Simulation summary

| Compound | Space group | Case | Method | Remark | r2SCAN H2O* dissociation barrier [eV] | Energy barrier for dissociating gaseous H2O on the surface (r²SCAN) [eV] | r2SCAN dissociative adsorption energy of H2O (adjacent fragments) [eV] | r2SCAN transition-state energy for H2O dissociation [eV] |
|---|---|---|---|---|---|---|---|---|
| Re3Ge7 | Cmcm | (010)-oriented surface | r2SCAN | on (010), nearest to Ge | 0.52 | 0.30 | -0.91 | 0.3 |